formula & space group & case & theory & remark & result & experimental value \\
\hline
RhMg$_{2}$ & P$\bar{3}$m1, no. 164 & - & DFT-HSE06 & doubtful: it includes the strain energy of another functional's geometry & formation energy -0.46 eV per atom & - \\
Ag(NH3)CN & Pbcm & - & DFT-HSE06 & - & calculated least direct gap 3.43 eV; calculated band gap with spin-orbit coupling 3.02 eV & - \\
Mg$_{3}$Ca$_{2}$Sr & P4/mmm, no. 123 & - & DFT-r2SCAN & - & quadrupole coupling size (Ca) 0.300 MHz; highest NQR line (Ca) 0.064 MHz & - \\
CrIn$_{2}$TeO$_{8}$ & Cmmm, no. 65 & - & DFT-r2SCAN & - & bulk modulus 190 GPa & - \\
Sc6PN2S3 & C2/m & - & DFT-r2SCAN & - & nearest neighbours (Sc–N) 2.24 Å; nearest neighbours (Sc–P) 2.51 Å; nearest neighbours (Sc–S) 2.52 Å & - \\
Au$_{3}$Pd$_{4}$YO$_{12}$ & Im$\bar{3}$, no. 204 & - & DFT-r2SCAN & - & elastic constant (C11) 255 GPa; elastic constant (C12) 182 GPa; elastic constant (C44) 64.3 GPa & - \\
Sn$_{3}$Mg$_{4}$Ba$_{2}$Sb & P$\bar{4}$m2, no. 115 & - & DFT-r2SCAN & - & mean interband ε2 from 800 to 2500 nm 7.3 & - \\
In$_{2}$PdSr & Cmcm, no. 63 & - & DFT-r2SCAN & - & unscreened plasma energy of free electrons 4.42 eV; least unscreened plasma energy over polarisations 3.86 eV; lowest plasmon 10.92 eV; plasmonic quality −ε1/ε2 at 633 nm 0.12; sunlight absorbed by an opaque piece 40 %; daylight through a 10 nm film 28 % & - \\
Ti$_{4}$GeN$_{2}$ & Cmcm, no. 63 & neutral V$_{N}$ center, μ_N at the N-rich limit & DFT-r2SCAN & - & formation energy 4.11 eV & - \\
benitoite (TiBaSi$_{3}$O$_{9}$) & - & - & DFT-HSE06 & - & calculated band gap 5.04 eV & - \\
Mo(110) on SiO2(001) (α-cristobalite structure) & - & - & r²SCAN+rVV10 with HSE06 band edges & - & electron barrier 2.94 eV & Mo on SiO2 (amorphous): Schottky barrier for electrons 3.4 eV (film, 300 K, photoelectric threshold, metal into oxide, internal photoemission) \\
K$_{2}$H$_{2}$Se & C2/c, no. 15 & - & DFT-r2SCAN & - & electrons per atom (filled shells, K 3p) 6.0; band centre from the valence band top (filled shells, K 3p) -13.36 eV; electrons per atom (filled shells, H 1s) 1.0; band centre from the valence band top (filled shells, H 1s) -7.04 eV; electrons per atom (filled shells, Se 4p) 5.4; band centre from the valence band top (filled shells, Se 4p) -0.23 eV & - \\
Ga$_{6}$Ru$_{5}$Mn & Immm, no. 71 & - & DFT-r2SCAN & - & field gradient Vzz (Mn) 2.74 ×10²¹ V/m²; field gradient's asymmetry (Mn) 0.88; quadrupole coupling size (Mn) 21.9 MHz; highest NQR line (Mn) 5.90 MHz & - \\
ScRhSn2 & Cmcm & - & DFT-r2SCAN & - & mean interband ε2 from 800 to 2500 nm 28 & - \\
BeAl6O10 & P21/c & - & vdW-DF-cx & - & calculated band gap 5.42 eV & - \\
BaSrAuSb & F-43m & electrons & r²SCAN with spin–orbit coupling & The undoped crystal's own electrons and holes change the coefficient by 10 μV/K or more up to 10¹⁹ per cm³ at 900 K, and the second set's often at heavier doping and lower temperature too. Those values hang on the gap, and on giving electrons and holes the same relaxation time. r2SCAN usually makes a gap too narrow. HSE06 gives these bands a gap of 0.85 eV & Seebeck coefficient at 300 K (doping 1e+18 per cm³) -499 μV/K; Seebeck coefficient at 300 K (doping 1e+19 per cm³) -304 μV/K; Seebeck coefficient at 300 K (doping 1e+20 per cm³) -132 μV/K; Seebeck coefficient at 300 K (doping 1e+21 per cm³) -52 μV/K & - \\
Cr2InB2 & Cmmm & - & SevenNet-l3i5 (machine-learned potential) & without LO-TO splitting & highest zone-center phonon frequency 964 cm⁻¹ & - \\
rhombohedral Sb$_{2}$Se$_{3}$ & - & mobile holes (h⁺) & r²SCAN with spin–orbit coupling & The undoped crystal's own electrons and holes change the coefficient by 10 μV/K or more up to 10¹⁸ per cm³ at 300 K, up to 10¹⁹ at 600 K and up to 10²⁰ at 900 K, and the second set's often at heavier doping and lower temperature too. Those values hang on the gap, and on giving electrons and holes the same relaxation time. r2SCAN usually makes a gap too narrow. HSE06 gives these bands a gap of 0.19 eV & Seebeck coefficient at 300 K (doping 1e+18 per cm³) 192 μV/K; Seebeck coefficient at 300 K (doping 1e+19 per cm³) 132 μV/K; Seebeck coefficient at 300 K (doping 1e+20 per cm³) 135 μV/K & - \\
RbCaVF6 & Imma & - & r²SCAN+U & - & site moments (V) 1.52 μB & - \\
LaTl$_{2}$P$_{2}$S$_{7}$ & C2/m, no. 12 & - & r²SCAN+rVV10 shifted to the HSE06 gap & - & onset of direct absorption at 1 per μm 3.53 eV; calculated onset above band gap 0.47 eV; onset of direct absorption at 10 per μm 4.03 eV; direct absorption at 589 nm 0.00 per μm; efficiency of an ideal solar cell 0.5 μm thick by direct absorption 1.5 % & - \\
PdAgRb$_{2}$F$_{6}$ & Fm$\bar{3}$m, no. 225 & - & DFT-HSE06 & - & sizes of the largest moments within atomic spheres (Pd) 0.95 μB; sizes of the largest moments within atomic spheres (Ag) 0.19 μB & - \\
Al$_{2}$Ga$_{3}$InN$_{6}$ & C222, no. 21 & - & DFT-PBEsol & - & hole mass (harmonic mean over directions) 0.426 m_e; shear modulus (Hill average) 95.65 GPa; Young's modulus (Hill average) 244.2 GPa; Poisson's ratio (Hill average) 0.277; Vickers hardness (empirical estimate) 14.44 GPa & - \\
CaLa2Se3 & P-3m1 & - & DFT-HSE06 & - & calculated band gap 0.00 eV & - \\
Ti$_{4}$GeSb$_{2}$ & I4/mcm, no. 140 & - & DFT-r2SCAN & - & volume 19.0 Å³ per atom & - \\
CaBi2F8 & C2/m & - & r²SCAN with spin–orbit coupling & - & valence spin splitting 0.00 meV; valence spin splitting coefficient α 0.00 eV Å; conduction spin splitting 0.00 meV; conduction spin splitting coefficient α 0.00 eV Å & - \\
alpha-CaAlF5 & C2/c & self-trapped electron & DFT-r2SCAN & - & trapping energy 0.26 eV; level below conduction band 3.98 eV; distortion energy 3.72 eV & - \\
Sr2CuRhO6 & I4/m & - & DFT-r2SCAN & - & quadrupole coupling size (Cu) 23.8 MHz; highest NQR line (Cu) 11.9 MHz; field gradient Vzz (Rh) 5.35 ×10²¹ V/m²; field gradient's asymmetry (Rh) 0.01 & - \\
lisiguangite (PtCuBiS$_{3}$) & - & - & DFT-r2SCAN & - & density 7.72 g/cm³; energy above competing phases -44 meV/atom; cohesive energy 3.92 eV/atom & - \\
Cd$_{4}$TeSe$_{2}$S & I$\bar{4}$2m, no. 121 & (110) face & r²SCAN+rVV10 & - & surface energy 0.47 J/m² & - \\
Cu$_{6}$PdGe$_{2}$ & Immm, no. 71 & - & DFT-r2SCAN & - & reflectance (450 nm) 55 %; reflectance (550 nm) 58 %; reflectance (633 nm) 64 %; reflectance (650 nm) 66 % & - \\
Ag$_{2}$SiS$_{3}$ & P2$_{1}$/c, no. 14 & Mn$_{Ag}$ center (3-fold site), site fraction 1/8 & DD-PBE0 & - & calculated widest gap near the Fermi level 1.118 eV; calculated gap between filled and empty levels 0.000 eV; net spin moment of the cell 4 μB; largest spin moment on one atom 3.897 μB & - \\
P$\bar{3}$m1 CaMg$_{2}$N$_{2}$(0001) with a F$\bar{4}$3m GaSb(110) overlayer & - & - & r²SCAN+rVV10 & - & work of separation 0.577 J/m²; shortest distance across 1.90 Å; interface dipole 1.08 eV & - \\